{"compound": "TlGeIBr2", "space_group": "#8", "method": "HSE06 with spin-orbit coupling", "share of the conduction edge's spins on one axis in HSE06 [%]": 54, "spin splitting at the conduction edge in HSE06 [meV]": 101, "band gap with spin-orbit coupling in HSE06 [eV]": 0.96, "share of the valence edge's spins on one axis in HSE06 [%]": 54, "spin splitting at the valence edge in HSE06 [meV]": 3}
{"compound": "SnCdBi2O6", "space_group": "#146", "method": "HSE06 with spin-orbit coupling", "share of the conduction edge's spins on one axis in HSE06 [%]": 62, "spin splitting at the conduction edge in HSE06 [meV]": 328, "band gap with spin-orbit coupling in HSE06 [eV]": 3.84, "spin splitting at the valence edge in HSE06 [meV]": 9, "Rashba coefficient of the conduction edge in HSE06 [eV Å]": 1.06, "overall share of the conduction edge's spins on one axis in HSE06 [%]": 61}
{"compound": "PbCs4SbF3", "space_group": "#156", "method": "HSE06 with spin-orbit coupling", "share of the conduction edge's spins on one axis in HSE06 [%]": 50, "spin splitting at the conduction edge in HSE06 [meV]": 14, "band gap with spin-orbit coupling in HSE06 [eV]": 0.61, "spin splitting at the valence edge in HSE06 [meV]": 0.000, "Rashba coefficient of the conduction edge in HSE06 [eV Å]": 0.93, "linear coefficient of the valence edge's spin splitting in HSE06 [eV Å]": 0.00}
{"compound": "TlGeI3", "space_group": "#160", "method": "HSE06 with spin-orbit coupling", "share of the conduction edge's spins on one axis in HSE06 [%]": 50, "spin splitting at the conduction edge in HSE06 [meV]": 100, "band gap with spin-orbit coupling in HSE06 [eV]": 0.87, "share of the valence edge's spins on one axis in HSE06 [%]": 50, "spin splitting at the valence edge in HSE06 [meV]": 8, "Rashba coefficient of the conduction edge in HSE06 [eV Å]": 1.69}
{"compound": "Ga2B3N3Te2", "space_group": "P3", "method": "HSE06 with spin-orbit coupling", "share of the conduction edge's spins on one axis in HSE06 [%]": 50, "spin splitting at the conduction edge in HSE06 [meV]": 15, "band gap with spin-orbit coupling in HSE06 [eV]": 1.05, "spin splitting at the valence edge in HSE06 [meV]": 105, "Rashba coefficient of the conduction edge in HSE06 [eV Å]": 0.64, "Rashba coefficient of the valence edge in HSE06 [eV Å]": 0.04}